r2SCAN+rVV10 gives tetragonal Ga₂Sn₂Bi (#127) a field gradient Vzz (Bi) of -4.88 ×10²¹ V/m², a field gradient's asymmetry (Bi) of 0.00, a quadrupole coupling size (Bi) of 49.8 MHz and a highest NQR line (Bi) of 8.30 MHz.

HSE06 gives orthorhombic K₂CdBrCl₃ (#71) a theoretical band gap of 4.21 eV.

r2SCAN gives Sr2Ni4GeSi (P-3m1) a permittivity at 633 nm (ε1) of -1.0 and a permittivity at 633 nm (ε2) of 10.

r2SCAN+U shifted to the HSE06 gap gives RaMnO2Br (Cmcm) a refractive index at long wavelengths of 1.83, an electronic permittivity of 3.34, a refractive index at 589 nm of 1.86, a birefringence at long wavelengths of 0.158, a birefringence at 589 nm of 0.176 and a Abbe number of 33.

HSE06 predicts that ScIn2Al2N5 (R3m) (on the lattice of ScIn2Ga2N5) has a theoretical smallest direct gap of 1.813 eV.

r2SCAN predicts that orthorhombic YbPdGa₂ (#63) has a width of hyperbolic range of 0.00 eV and a mean interband ε2 from 800 to 2500 nm of 42.

LDA gives monoclinic Y₅GaN₆ (#10) a volume of 13.3 Å³/atom.

r2SCAN+rVV10 predicts that triclinic C₁₄H₁₆Cl₂GaNP₂S₂ (#2) has a quadrupole coupling size (Ga) of 9.53 MHz and a highest NQR line (Ga) of 5.46 MHz.